Calculated properties

PtS2 [P-3m1] | CHGNet 0.3.0+D3(BJ) (machine-learned potential) | unit cell volume (Z = 1): 51.87 Å³
SrCuSn [P63/mmc] | DFT-LDA | volume of the conventional unit cell (Z = 2): 152.2 Å³
SrBe₃O₄ [P6₃22, no. 182] | r2SCANh | unit cell volume: 161.4 Å³ | number of formula units Z: 2 | volume per atom: 10.09 Å³
Ag₂HgSnS₄ [I4̄2m, no. 121] | DFT (PBEsol) | volume of the conventional unit cell (16 atoms): 382.7 Å³
Pd₂PtB [Imm2, no. 44] | r2SCAN meta-GGA | unit cell volume (8 atoms): 106.2 Å³ | volume per atom: 13.28 Å³
Mg₂CdS₃ [Cc, no. 9] | r2SCAN+rVV10 | unit cell volume (Z = 4): 559.0 Å³ | volume per atom: 23.29 Å³
SrCoSb₂S₅ [P2₁/c, no. 14] | r2SCAN meta-GGA | unit-cell volume: 879.5 Å³ | number of atoms in the cell: 36
NiAg2In4 [R-3m] | SevenNet-0 (machine-learned potential) | cell volume (hexagonal axes, Z = 3): 467.3 Å³